Task: estimate the PBEsol+DMFT result for Fe₃Sn₂Pb in P6̄m2.
Answer: electronic specific heat coefficient 237.96 mJ/(mol K²)

Q: What does PBEsol+DMFT give for CoPdAgIn in Pmmm (+4.5% shear deformation between [001] and [010])?
A: The electronic specific heat coefficient is 128.28 mJ/(mol K²).

Q: What does PBEsol+DMFT give for WMnRuAl in F-43m?
A: The electronic specific heat coefficient is 2.228 mJ/(mol K²).

Q: What does PBEsol+DMFT give for FeCo₂Rh in I4̄m2?
A: The electronic specific heat coefficient is 54.64 mJ/(mol K²).

Task: estimate the PBEsol+DMFT result for IrCoSi₂ in P2₁.
Answer: electronic specific heat coefficient 1.496 mJ/(mol K²)

Task: estimate the PBEsol+DMFT result for MoCo₈ in I4/mmm.
Answer: electronic specific heat coefficient 71.838 mJ/(mol K²)

Task: estimate the PBEsol+DMFT result for HfSc₅Rh₄In₆ in Amm2.
Answer: electronic specific heat coefficient 23.71 mJ/(mol K²)

Task: estimate the PBEsol+DMFT result for ZrV2CrC4 in R3m.
Answer: electronic specific heat coefficient 15.344 mJ/(mol K²)

Q: What does PBEsol+DMFT give for CoCu3 in C2/m?
A: The electronic specific heat coefficient is 24.444 mJ/(mol K²).

Task: estimate the PBEsol+DMFT result for SrNbO₂ in C2/m (in the unit cell of SrVO₂).
Answer: electronic specific heat coefficient 8.592 mJ/(mol K²)

Task: estimate the PBEsol+DMFT result for CoIn₈ in P6̄2m.
Answer: electronic specific heat coefficient 10.593 mJ/(mol K²)

Task: estimate the PBEsol+DMFT result for TiPtGe in P4/nmm ((001) plane strained biaxially by +0.75%).
Answer: electronic specific heat coefficient 1.770 mJ/(mol K²)